Computed values

Calculations on Ga3Al5Sb8 [P-4] with HSE06 with spin-orbit coupling yield an excess of the least direct gap over the band gap by HSE06 with spin-orbit coupling of 0.12 eV and a narrowing of HSE06's band gap by spin-orbit coupling of 0.22 eV.